DFT results

formula; method; remark; result
amorphous La61Zr39 oxide; r2SCAN+rVV10; "a learned potential made the glass; this method failed its lab check; its conductivities tend to be low"; "thermal conductivity at 100 K from Allen-Feldman theory 0.447 W m-1 K-1; thermal conductivity at 150 K from Allen-Feldman theory 0.601 W m-1 K-1; thermal conductivity at 200 K from Allen-Feldman theory 0.704 W m-1 K-1; thermal conductivity at 250 K from Allen-Feldman theory 0.771 W m-1 K-1; thermal conductivity at 400 K from Allen-Feldman theory 0.870 W m-1 K-1; thermal conductivity at 500 K from Allen-Feldman theory 0.898 W m-1 K-1"
amorphous P5Te49Se46 (at.%); r2SCAN+rVV10; "a learned potential made the glass; this method failed its lab check; its conductivities tend to be low"; thermal conductivity at 600 K from Allen-Feldman theory 0.136 W m-1 K-1
amorphous (Al2O3)0.754(TiO2)0.246; r2SCAN+rVV10; "a learned potential made the glass; this method failed its lab check; its conductivities tend to be low"; thermal conductivity at 600 K from Allen-Feldman theory 1.88 W m-1 K-1
amorphous (HfO2)0.77(TiO2)0.23; r2SCAN+rVV10; "a learned potential made the glass; this method failed its lab check; its conductivities tend to be low"; thermal conductivity at 600 K from Allen-Feldman theory 1.04 W m-1 K-1
amorphous (ZrO2)0.895(Ta2O5)0.105; r2SCAN+rVV10; "a learned potential made the glass; this method failed its lab check; its conductivities tend to be low"; "thermal conductivity at 100 K from Allen-Feldman theory 0.470 W m-1 K-1; thermal conductivity at 150 K from Allen-Feldman theory 0.672 W m-1 K-1; thermal conductivity at 200 K from Allen-Feldman theory 0.817 W m-1 K-1; thermal conductivity at 250 K from Allen-Feldman theory 0.920 W m-1 K-1; thermal conductivity at 400 K from Allen-Feldman theory 1.08 W m-1 K-1; thermal conductivity at 500 K from Allen-Feldman theory 1.13 W m-1 K-1"
amorphous Si0.62Mg0.17Ba0.11Al0.1O1.215N0.304; r2SCAN+rVV10; "a learned potential made the glass; this method failed its lab check; its conductivities tend to be low"; "thermal conductivity at 100 K from Allen-Feldman theory 0.408 W m-1 K-1; thermal conductivity at 150 K from Allen-Feldman theory 0.591 W m-1 K-1; thermal conductivity at 200 K from Allen-Feldman theory 0.720 W m-1 K-1; thermal conductivity at 250 K from Allen-Feldman theory 0.812 W m-1 K-1; thermal conductivity at 400 K from Allen-Feldman theory 0.970 W m-1 K-1; thermal conductivity at 500 K from Allen-Feldman theory 1.02 W m-1 K-1"
amorphous Hf55Lu40Si5 oxynitride with 50% N; r2SCAN+rVV10; "a learned potential made the glass; this method failed its lab check; its conductivities tend to be low"; thermal conductivity at 600 K from Allen-Feldman theory 0.835 W m-1 K-1
amorphous Hf0.84Mg0.16O1.315N0.35; r2SCAN+rVV10; "a learned potential made the glass; this method failed its lab check; its conductivities tend to be low"; thermal conductivity at 600 K from Allen-Feldman theory 0.949 W m-1 K-1
amorphous C66.7H33.3 (1.8 g/cc); r2SCAN+rVV10; "a learned potential made the glass; this method failed its lab check; its conductivities tend to be low"; thermal conductivity at 600 K from Allen-Feldman theory 1.54 W m-1 K-1
amorphous (SiO2)0.895(Y2O3)0.072(La2O3)0.033; r2SCAN+rVV10; "a learned potential made the glass; this method failed its lab check; its conductivities tend to be low"; thermal conductivity at 600 K from Allen-Feldman theory 0.911 W m-1 K-1
amorphous (Al2O3)0.418(SrO)0.411(HfO2)0.17; r2SCAN+rVV10; "a learned potential made the glass; this method failed its lab check; its conductivities tend to be low"; "thermal conductivity at 100 K from Allen-Feldman theory 0.391 W m-1 K-1; thermal conductivity at 150 K from Allen-Feldman theory 0.549 W m-1 K-1; thermal conductivity at 200 K from Allen-Feldman theory 0.663 W m-1 K-1; thermal conductivity at 250 K from Allen-Feldman theory 0.745 W m-1 K-1; thermal conductivity at 400 K from Allen-Feldman theory 0.883 W m-1 K-1; thermal conductivity at 500 K from Allen-Feldman theory 0.927 W m-1 K-1"
amorphous Si71Ge15Al14 oxide; r2SCAN+rVV10; "a learned potential made the glass; this method failed its lab check; its conductivities tend to be low"; thermal conductivity at 600 K from Allen-Feldman theory 0.966 W m-1 K-1
amorphous (Al2O3)0.667(GeO2)0.333; r2SCAN+rVV10; "a learned potential made the glass; this method failed its lab check; its conductivities tend to be low"; thermal conductivity at 600 K from Allen-Feldman theory 1.56 W m-1 K-1
amorphous As50Te50; r2SCAN+rVV10; "a learned potential made the glass; this method failed its lab check; its conductivities tend to be low"; "thermal conductivity at 100 K from Allen-Feldman theory 0.127 W m-1 K-1; thermal conductivity at 150 K from Allen-Feldman theory 0.131 W m-1 K-1; thermal conductivity at 200 K from Allen-Feldman theory 0.133 W m-1 K-1; thermal conductivity at 250 K from Allen-Feldman theory 0.134 W m-1 K-1; thermal conductivity at 400 K from Allen-Feldman theory 0.135 W m-1 K-1; thermal conductivity at 500 K from Allen-Feldman theory 0.136 W m-1 K-1"
amorphous Si80Ca20 oxynitride with 44% N; r2SCAN+rVV10; "a learned potential made the glass; this method failed its lab check; its conductivities tend to be low"; thermal conductivity at 600 K from Allen-Feldman theory 1.22 W m-1 K-1
amorphous (In2O3)0.471(GeO2)0.441(SnO2)0.088; r2SCAN+rVV10; "a learned potential made the glass; this method failed its lab check; its conductivities tend to be low"; thermal conductivity at 600 K from Allen-Feldman theory 0.801 W m-1 K-1